DFT-PBE predicts that TaW (Pm-3m) has a unit cell volume of 34.08 Å³ and a number of formula units Z of 1. r2SCAN+rVV10 gives ReTlOCl4 (C2/m) a unit cell volume of 316.7 Å³, a number of atoms in the cell of 14 and a volume per atom of 22.62 Å³. DFT-r2SCAN gives PbHfSr2O6 (Pmm2) a unit cell volume of 145.2 Å³ and a number of atoms in the cell of 10. DFT-PBEsol predicts that Bi2STeH2 (P-3m1) has a unit cell volume (Z = 1) of 111.8 Å³. DFT-PBEsol gives CdZnCa2AsP (Pm) a unit cell volume of 274.3 Å³ and a number of formula units Z of 2. DFT (LDA) predicts that B2 AuMn has a unit cell volume (Z = 1) of 29.48 Å³ and a volume per atom of 14.74 Å³. LDA+U gives NdMg3 (Fm-3m) a unit cell volume of 404.2 Å³ and a number of formula units Z of 4. DFT-PBEsol predicts that LaB5C (P4mm) has a unit cell volume of 68.67 Å³ and a number of formula units Z of 1. DFT-PBE predicts that HfSeS (R3m) has a unit cell volume (hexagonal axes, 9 atoms) of 256.4 Å³. SevenNet-l3i5 (machine-learned potential) gives Ba2NbSnO6 (P4/mmm) a unit cell volume of 146.9 Å³ and a number of atoms in the cell of 10. PET-OMat-S (machine-learned potential) gives Pt2Ta5Ti (P-4m2) a unit cell volume of 137.6 Å³ and a number of atoms in the cell of 8. DFT-r2SCAN gives ZnCdSn4O6 (Pm) a unit cell volume of 216.8 Å³ and a number of formula units Z of 1. r2SCAN+rVV10 predicts that φ-In2Ag (I4/mcm) has a unit cell volume (12 atoms) of 264.7 Å³. DFT-PBEsol predicts that Fe6Si2B (P-62m) has a unit cell volume of 93.24 Å³ and a number of formula units Z of 1. MACE-MPA-0 (machine-learned potential) gives AgZn (P-6m2) a unit cell volume (2 atoms) of 32.93 Å³ and a volume per atom of 16.46 Å³. DFT (LDA) gives BaO4 (P2/m) a unit cell volume of 71.18 Å³, a number of atoms in the cell of 5 and a volume per atom of 14.24 Å³. rVV10 gives CIN (R3m) a unit cell volume (hexagonal axes, Z = 3) of 223.4 Å³ and a volume per atom of 24.83 Å³. revPBE predicts that 2H-SnS2 (remark: it relaxed far from the starting structure) has a unit cell volume of 103.4 Å³, a number of formula units Z of 1 and a volume per atom of 34.48 Å³. PET-OMat-S (machine-learned potential) gives InO (Immm) a unit cell volume (Z = 4) of 151.8 Å³. DFT-r2SCAN gives wurtzite SiC a unit cell volume of 41.36 Å³ and a number of formula units Z of 2. PET-OMat-S (machine-learned potential) gives AlGa2In3Sb6 (C2) a unit cell volume of 797.2 Å³ and a number of formula units Z of 2. r2SCAN+rVV10 gives GaSn2Bi (R3m) a unit cell volume (hexagonal axes) of 399.6 Å³ and a number of atoms in the cell of 12. DFT-r2SCAN gives FePd2Te2 (P21/m) a unit cell volume of 207.6 Å³, a number of formula units Z of 2 and a volume per atom of 20.76 Å³. r2SCAN+rVV10 gives Sc3Na2Te4 (P-3m1) a unit cell volume (9 atoms) of 263.8 Å³. DFT-r2SCAN gives D023-ZrGa3 (I4/mmm) a unit cell volume (16 atoms) of 272.6 Å³. SCAN+rVV10 predicts that SnAl2SrSi (I4mm) has a unit cell volume (10 atoms) of 231.6 Å³. DFT-r2SCAN gives RbBaFe4P4 (P4/mmm) a unit cell volume of 199.6 Å³, a number of atoms in the cell of 10 and a volume per atom of 19.96 Å³. DFT-r2SCAN gives rock-salt AgBr (Fm-3m) a unit cell volume of 193.4 Å³, a number of formula units Z of 4 and a volume per atom of 24.17 Å³. DFT-PBEsol predicts that GeSiO4 (P312) has a unit cell volume of 198.8 Å³ and a number of formula units Z of 2. DFT (LDA) predicts that GaIn3N4 (P-4m2) has a unit cell volume of 112.2 Å³, a number of formula units Z of 1 and a volume per atom of 14.02 Å³. DFT-r2SCAN gives Al4SrBaS4Se4 (C222) a unit cell volume of 742.9 Å³, a number of formula units Z of 2 and a volume per atom of 26.53 Å³. PET-OMat-S (machine-learned potential) predicts that CrLa2O6 (I-42m) has a unit cell volume (18 atoms) of 288.2 Å³ and a volume per atom of 16.01 Å³.